Formula; Symmetry; Functional; Remark; Total spin moment [μB/formula unit]
AgGaMgTe3; C2221, No. 20; r²SCAN; -; 0.00
NiTe4Ti2; C2/m, No. 12; r²SCAN; -; 0.06
AcSnN; P21/c; r2SCAN+rVV10; -; 0.00
AuCsF4; P4/mbm, No. 127; r²SCAN; -; 0.00
Ga4V7O16; R-3m; r²SCAN; the magnetic order is undecided; 0.00
ThCr2Si2-type LuIr2Si2; I4/mmm; r²SCAN; -; 0.00
CsO3S; P63mc, No. 186; GGA-PBE; -; 0.00
AuBa2NpS5; Cmc21, No. 36; r2SCAN+rVV10; -; 0.26
Fe3GeTe2; P63/mmc, No. 194; optB88-vdW; -; 6.28
GeLa3Mo3NaO16; P-4, No. 81; HSE; -; 0.00
CClN3Sr3; P3m1, No. 156; r²SCAN; -; 0.00
CdGe2Y2; P4/mbm, No. 127; r²SCAN; -; 0.00
CdCs2H6Mg; Fm-3m, No. 225; PBE0; -; 0.00
NbMoSe4; Pmmn; r2SCAN+rVV10; -; 0.00
TlErTe2; R-3m; r2SCAN+rVV10; 4f moments left out; 0.00
B2Co3Y; P6/mmm, No. 191; GGA-PBEsol; -; 0.00